First-principles data

Formula & Symmetry & Method & Remark & Result \\
\hline
W6PtAg & Pm-3, no. 200 & PET-OMat-S (machine-learned potential) & - & cell volume V (Z = 1) 129.4 Å³ \\
Mg3Mn2O5 & I4/mmm, no. 139 & r2SCAN+U & - & cell volume V 200.6 Å³; number of formula units Z 2 \\
Al3NP2 & P3m1, no. 156 & r2SCAN & - & cell volume V (Z = 1) 101.1 Å³; volume per atom 16.85 Å³ \\
BiCu4O3 & P21/c, no. 14 & r2SCAN+rVV10 & - & cell volume V (64 atoms) 842.9 Å³ \\
Cd4PoSe3 & Pmm2 & r2SCAN+rVV10 & - & cell volume V 243.8 Å³; number of formula units Z 1; volume per atom 30.47 Å³ \\
LaIn2HgSi & I4mm, no. 107 & BLYP & doubtful: it relaxed to a cell whose proportions differ from the given one's by over 8% & cell volume V 285.5 Å³; number of atoms in the cell 10 \\
W3Mn & Cmmm, no. 65 & HISS & doubtful & cell volume V (8 atoms) 125.6 Å³ \\
LaAuZnSb2 & P3m1, no. 156 & PBEsol & - & cell volume V (5 atoms) 134.2 Å³ \\
HgSCl & P21/m, no. 11 & r2SCAN+D4 & - & cell volume V 149.9 Å³; number of formula units Z 2 \\
HfRhGa & P-62m & MACE-MPA-0 (machine-learned potential) & - & cell volume V (9 atoms) 150.7 Å³; volume per atom 16.74 Å³ \\
Na3PSe4 & Pmn21, no. 31 & PBEsol & - & cell volume V 474.4 Å³; number of atoms in the cell 16 \\
cubic NbC & - & AM05 & - & cell volume V (Z = 4) 87.57 Å³ \\